formula	space group	system	functional	remark	result
InAu6Ca2	P-3m1, #164	-	DFT-r2SCAN	-	energy above hull 37 meV/atom; cohesive energy 3.59 eV/atom; states at Fermi level 0.29 per eV per atom; unenhanced Sommerfeld coefficient 6.12 mJ/(mol K²); density 11.8 g/cm³; formation energy with spin-orbit coupling -0.575 eV/atom
V2TiNa2S6	C2/m, #12	-	DFT-r2SCAN	-	energy above hull 0.0 meV/atom; cohesive energy 4.48 eV/atom; states at Fermi level 0.16 per eV per atom; unenhanced Sommerfeld coefficient 4.2 mJ/(mol K²); density 3.04 g/cm³
NiCo2Y3(110)	P4/mmm, #123	d_slab = 4.7 Å	PBEsol+DMFT	-	electronic heat capacity coefficient γ 35.700 mJ/(mol K²)
chalcopyrite silver aluminum telluride (AgAlTe2)	-	-	r2SCAN+rVV10	-	vibrational entropy (50 K) 34.4 J/(mol K); vibrational entropy (100 K) 74.0 J/(mol K); vibrational entropy (200 K) 129.6 J/(mol K); vibrational entropy (298 K) 166.4 J/(mol K); vibrational entropy (600 K) 234.0 J/(mol K); vibrational entropy (1000 K) 284.4 J/(mol K)
InPd2Sr2	C2/c, #15	-	DFT-r2SCAN	-	vibrational entropy (50 K) 36.5 J/(mol K); vibrational entropy (100 K) 97.5 J/(mol K); vibrational entropy (200 K) 175.5 J/(mol K); vibrational entropy (298 K) 224.0 J/(mol K); vibrational entropy (600 K) 310.0 J/(mol K); vibrational entropy (1000 K) 373.5 J/(mol K)
amorphous In54Sn25Zn21 oxide	-	-	r2SCAN+rVV10	a learned potential made the glass	vibrational entropy at 300 K 2.65 k_B per atom; zero-point energy 61.8 meV/atom
Sc3ZnC4	Immm	-	DFT-r2SCAN	-	energy above hull 46 meV/atom; cohesive energy 5.95 eV/atom; states at Fermi level 0.23 per eV per atom; unenhanced Sommerfeld coefficient 4.40 mJ/(mol K²); density 4.41 g/cm³
In2Pt3Sc	Cmmm, #65	-	DFT-r2SCAN	-	energy above hull 83 meV/atom; cohesive energy 5.14 eV/atom; states at Fermi level 0.27 per eV per atom; unenhanced Sommerfeld coefficient 3.84 mJ/(mol K²); density 13.48 g/cm³; formation energy with spin-orbit coupling -0.792 eV/atom